First-principles data

C₈H₇KS₂ (space group P2₁/c) by r2SCAN+rVV10 -> E above hull 136 meV/atom, crystal binding energy relative to isolated atoms 4.86 eV atom⁻¹, theoretical density 1.52 g/cm³
LaY₆Al₂ (space group C2/m) by r²SCAN -> second-order elastic constant C44 41.9 GPa, second-order elastic constant C55 21.4 GPa, second-order elastic constant C66 42.3 GPa, second-order elastic constant C15 -7.5 GPa, second-order elastic constant C25 4.7 GPa, second-order elastic constant C35 8.8 GPa
ML PtTe₂ supported on Pt (110) by r2SCAN+rVV10 (remark: the sheet didn't stay whole) -> ideal work of separation (unrelaxed) 2.20 J m-2, vertical distance between the monolayer and the surface 2.11 Å, contact work function 5.41 eV, VL shift on addition of the two-dimensional layer -0.666 eV
ordered AlSb₀.₂₅As₀.₇₅ (space group P4̄3m), T/K = 300 by r2SCAN+rVV10 -> 3rd-order/2nd-order force ratio in percent for thermal displacements with classical statistics 17, Γ_4ph as a percentage of Γ_total for heat-carrying phonons 16, coherences' conductivity κC as a percentage of total lattice thermal conductivity 0.00
Ga₃N₂P (space group R32) by HSE12s -> calculated minimum direct energy gap 3.039 eV
ordered GaSb₀.₁₂₅As₀.₈₇₅ (space group F4̄3m), interchange of one As atom and one Sb atom, charge: 0 by r²SCAN -> site-exchange energy for two neighboring atoms -0.23 eV
Y₈BTe₄S₃ (space group R3̄m) by r2SCAN+rVV10 -> imaginary part of the interband dielectric function at 0.5 eV 25, imaginary part of the interband dielectric function at 0.75 eV 17, imaginary part of the interband dielectric function at 1 eV 14, imaginary part of the interband dielectric function at 1.25 eV 7.1, imaginary part of the interband dielectric function at 1.5 eV 8.3, imaginary part of the interband dielectric function at 2 eV 8.9
PrAsS (space group Pnma) by r2SCAN + SOC (remark: The undoped crystal's own electrons and holes change the coefficient by 10 μV/K or more up to 10¹⁸ per cm³ at 300 K, up to 10¹⁹ at 600 K and up to 10²⁰ at 900 K, and the second set's often at heavier doping and lower temperature too. Those values, of which some even have their sign reversed, hang on the gap, and on giving electrons and holes the same relaxation time. r2SCAN usually makes a gap too narrow. In the DFT code and without spin-orbit coupling, HSE06 gives these bands a gap of 0.05 eV) -> σ/τ at zero doping and T = 300 K 1.1 ×10¹⁸ per Ω m s, σ/τ at zero doping and T = 600 K 5.4 ×10¹⁸ per Ω m s, σ/τ at zero doping and T = 900 K 11 ×10¹⁸ per Ω m s
Cu₃RhAl₄ (space group Im3̄m) by PET-OMat-S (machine-learned potential) (remark: doubtful: the cell and its end members may not have kept one structure) -> mixing energy relative to RhAl and CuAl in the Pm3̄m structure -39.23 meV/atom
ordered Mg₀.₅Zn₀.₅Se₀.₅S₀.₅ (space group P3m1), T/K = 300 by r²SCAN -> phonon thermal conductivity 13 W m⁻¹ K⁻¹, phonon thermal conductivity of the isotopically pure crystal 13 W m⁻¹ K⁻¹, phonon thermal conductivity for a grain size of 100 nm 6.2 W m⁻¹ K⁻¹, thermal diffusivity α (lattice only) 7.6 mm²/s, constant-volume volumetric heat capacity ρc_v 1.66 MJ/(m³ K), heat-capacity-weighted phonon–phonon linewidth in per cent of frequency 1.6
Ti₅NbIn₂ (space group I4/mmm) by r²SCAN -> electric field gradient Vzz at Nb 9.90 ×10²¹ V/m², ηQ(Nb) 0.00, magnitude of the Nb quadrupole coupling constant 76.6 MHz, highest-frequency Nb NQR line 12.8 MHz, electric field gradient Vzz at In -9.16 ×10²¹ V/m², ηQ(In) 0.00
ZrNi₄Sn (space group F4̄3m) by PBEsol -> E_f -0.43 eV atom⁻¹
alpha-rhombohedral B by r²SCAN -> average electronic contribution to the dielectric constant 9.00, isotropic average of the static dielectric tensor 9.2, average polar optical phonon energy ħω_po 95 meV, average phonon energy ⟨ħω⟩ 88 meV; vs experiment: B (beta-rhombohedral, R-3m): electronic permittivity = 8.4 (polycrystal, short-wavelength side of the 21 um absorption band); B (phase not stated): static permittivity = 12 (approximate value)
ScMgAu6 (space group C2/m) by r²SCAN -> E_f -0.53 eV atom⁻¹
ordered VCl₀.₅I₂.₅ (space group Amm2) by r2SCAN+rVV10 -> magnetic moment per atom 0.50 μ_B/atom
ordered Sc₀.₅Ga₀.₅N (space group P2/m), (100) in-plane biaxial strain of +2.4%, no out-of-plane cell relaxation by PET-OMAD-S (machine-learned potential) -> E_strained − E_unstrained 18.63 meV/atom, average in-plane stress (tensile positive) 11.21 GPa